According to r2SCAN meta-GGA, ScB12 in Fm-3m, cubic has a conventional cell volume (52 atoms) of 405.1 Å³.